Computed values

crystal & space group & case & method & remark & result & lab value \\
\hline
Au6 Bi3 Sb1 Sn2 & Amm2 & - & HSE12 & - & density of states N(E) averaged over approximately E$_{F}$ ± 0.4 eV 0.358 states/eV per atom & - \\
N6 Sc5 Y1 & P$\bar{3}$m1 & - & PET-MAD-S 1.6 (machine-learned potential) & - & lowest zone-center optical phonon frequency (negative if imaginary) 104.3 cm-1 & - \\
Mn4 S8 Sn1 & R$\bar{3}$m & - & DFT (r2SCAN) & - & plasma energy 2.27 eV; root-mean-square Fermi velocity 2.98 ×10⁵ m/s; λ × ρ$_{0}$ 30.8 ×10⁻¹⁶ Ω m²; minimum unscreened plasma frequency 2.18 eV; plasma frequency along the direction where it is highest 2.32 eV; resistivity scaling figure of merit ρλ for the best axis 28.6 ×10⁻¹⁶ Ω m² & - \\
Mg4Co2In5 & P2/m & - & DFT (r2SCAN) & - & cell volume per atom 20.2 A^3/atom & - \\
Cu1 Ga1 Se1 Te1 & I2$_{1}$2$_{1}$2$_{1}$ & - & r²SCAN+rVV10 and r²SCAN & - & average electronic dielectric constant 10.75 & - \\
NbV3O8 & Immm & - & r²SCAN+U & - & total magnetic moment per atom 0.33 μ_B/atom & - \\
C1 Ge14 Sn1 & P3m1 & neutral germanium vacancy ($\mathrm{V_{Ge}}$) (site 11 of 14), 48-atom cell & HSE12s & - & density of states N(E) averaged over approximately E$_{F}$ ± 0.4 eV 0.138 states/eV per atom & - \\
Ca1 F6 Zn2 & P$\bar{3}$1m & electrons & HSE06+SOC & - & peak thermoelectric power factor per relaxation time at 300 K 3.1 ×10¹⁰ W/(m K² s); peak thermoelectric power factor per relaxation time at 600 K 8.6 ×10¹⁰ W/(m K² s); peak thermoelectric power factor per relaxation time at 900 K 16 ×10¹⁰ W/(m K² s) & - \\
Al5 As6 Ga1 & P3m1 & - & DFT (r2SCAN) & without LO-TO splitting & highest Γ-point phonon frequency 392 cm-1 & - \\
C$_{12}$H$_{13}$BN$_{8}$ & P2$_{1}$ & - & r²SCAN+rVV10 & - & electron occupation of the 2p subshell per nitrogen atom 3.6; mean energy of the filled nitrogen 2p states measured from the valence band edge -4.91 eV & - \\
La2Zn7Ga & P-4m2 & - & DFT (r2SCAN) & - & mean atoms-in-molecules (AIM) charge on La 1.50 e; mean atoms-in-molecules (AIM) charge on Zn -0.38 e; mean atoms-in-molecules (AIM) charge on Ga -0.38 e & - \\
Al1 C2 Sc6 Sn1 & Fm$\bar{3}$m & - & rSCAN & - & density of states N(E) averaged over approximately E$_{F}$ ± 0.4 eV 0.332 states/eV per atom & - \\
Zn2SnSe4 & I-42m & - & ωB97X & - & computed smallest direct gap 6.283 eV & - \\
Mg2RuH6 & Fm-3m & at 6 GPa & HSE06+BSE & - & BSE refractive index at 589 nm 2.440 & - \\
Mn1 Sc1 Si1 & P4/nmm & - & DFT (PBEsol) & - & total magnetic moment per atom 0.66 μ_B/atom & - \\
K1 S1 Se1 Tl1 & Ima2 & - & hybrid DFT (HSE06) & - & computed band gap E$_{g}$ 2.11 eV & - \\
Au1 Ni1 Sn4(1 0 1) surface & P4/mmm & 3.7 Å film & hybrid DFT (HSE06) & doubtful & electron work function 4.28 eV & - \\
As1 P1 Sn1 Zn1 & Cc & - & r²SCAN+rVV10 & - & bulk modulus 70 GPa & - \\
Cr1 O4 Zr1 & P2/c & - & hybrid DFT (HSE06) & - & computed band gap E$_{g}$ 2.31 eV & - \\
rutile CoF$_{2}$ & - & - & vdW-DF2 & - & C$_{33}$ 177 GPa; C$_{44}$ 32.3 GPa; C$_{66}$ 76.1 GPa & - \\
alpha-MoSi2 & I4/mmm & - & rVV10 & - & E$_{f}$ -0.34 eV/atom & formation enthalpy -31.48 kcal/mol (298 K) \\
RhPd2Pt3 & P4/mmm & - & DFT (r2SCAN) & - & volume dependence of the magnetic moment, ∂ln m/∂ln V 11.2; inverse volume compressibility 217 GPa & - \\
Ir3 Ni2 Pd2 & R3m & - & SevenNet-0 (machine-learned potential) & - & lowest zone-center optical phonon frequency (negative if imaginary) 33.12 cm-1 & - \\
Al1 Au1 Ca1 In1 & Cmc2$_{1}$ & - & DFT (r2SCAN) & - & ε$_{2}$ at 0.5 eV excluding the intraband (Drude) term 34; ε$_{2}$ at 0.75 eV excluding the intraband (Drude) term 30; ε$_{2}$ at 1 eV excluding the intraband (Drude) term 23; ε$_{2}$ at 1.25 eV excluding the intraband (Drude) term 20; ε$_{2}$ at 1.5 eV excluding the intraband (Drude) term 21; ε$_{2}$ at 2 eV excluding the intraband (Drude) term 22 & - \\
Sn2P2S6 & Pc & - & DFT (r2SCAN) & - & hull distance 0.0 meV atom⁻¹; atomisation energy per atom 3.52 eV/atom; crystal density 3.31 g/cm^3; ΔE$_{f}$ with SOC -0.410 eV/atom & density 3.56 g/cm³ \\
ZrTa2C3 & I4/mmm & +1.2% uniaxial strain along [100] & DFT (r2SCAN) & - & density of states N(E) averaged over approximately E$_{F}$ ± 0.2 eV 0.289 states/eV per atom; strain energy per atom 2.513 meV atom⁻¹; σ (uniaxial, tension positive) 5.490 GPa & - \\
Cs1 F4 Lu1 & Cmcm & - & hybrid DFT (HSE06) & - & computed band gap E$_{g}$ 8.18 eV & - \\
WCoRh2 & Amm2 & - & DFT (r2SCAN) & - & magnitude of the Co spin magnetic moment with spin-orbit coupling 1.63 μ_B & - \\
Cu5 Ni6 Sb1 & P2/m & - & DFT (r2SCAN) & - & ε$_{2}$ at 3 eV excluding the intraband (Drude) term 10; ε$_{2}$ at 5 eV excluding the intraband (Drude) term 7.1 & - \\
C1 Ni48 Ti16 & Fm$\bar{3}$m & no spin & DFT (r2SCAN) & - & cell volume per atom 11.3 A^3/atom & - \\
Co1 Gd1 Na1 O6 W1 & P2$_{1}$ & - & r²SCAN+U & - & C$_{46}$ -0.3 GPa & - \\
CaFeSnF6 & P42nm & - & r²SCAN+U & - & mean atoms-in-molecules (AIM) charge on Ca 1.69 e; mean atoms-in-molecules (AIM) charge on Fe 1.60 e; mean atoms-in-molecules (AIM) charge on Sn 1.66 e; mean atoms-in-molecules (AIM) charge on F -0.82 e & - \\